Calculated properties

| compound | space group | method | result |
|---|---|---|---|
| Gd3KNa2S6 | C2/m | SevenNet-0 (machine-learned potential) | cell volume (24 atoms) 596.7 Å³ |
| Mn15O16 | P4/mmm | r²SCAN+U | cell volume 344.7 Å³; number of formula units Z 1; volume per atom 11.12 Å³ |